DFT results

* BaMg₂N₂ (P3̄m1): LAK conventional cell volume 79.60 Å³, number of formula units Z 1
* Ag₂CaSiS₄ (Pmn2₁): PBEsol volume of the conventional unit cell (Z = 2) 357.5 Å³, volume per atom 22.35 Å³
* WMo₃S₃Se₅ (P3m1): PET-OMAD-S+D3(BJ) (machine-learned potential) conventional cell volume 213.7 Å³, number of formula units Z 1, volume per atom 17.81 Å³
* Bi₆O₈S (R3̄): r2SCAN volume of the unit cell (hexagonal axes) 841.1 Å³, number of formula units Z 3, volume per atom 18.69 Å³
* Sr₂Mg₃O₅ (Immm): rVV10 cell volume (20 atoms) 265.7 Å³
* tetragonal BTO (P4mm): PBE conventional cell volume 67.53 Å³, number of formula units Z 1
* Fe₆AlGe (P4/mmm): r2SCAN unit cell volume (8 atoms) 96.96 Å³
* Eu₃Pt₄In₄ (I4̄3m): PBEsol volume of the conventional unit cell 531.1 Å³, number of formula units Z 2
* Li₂Zr₄O₉ (P3̄c1): HSE06 conventional cell volume (Z = 2) 364.2 Å³
* NaPd3H2 (Cmmm): LDA unit cell volume 129.5 Å³, number of formula units Z 2, volume per atom 10.79 Å³
* Ca₃AlN₃ (P2₁/c): r2SCAN cell volume 407.1 Å³, number of atoms in the cell 28
* C₃Si₅ (R3m): PBE unit cell volume (hexagonal axes) 301.1 Å³, number of formula units Z 3, volume per atom 12.54 Å³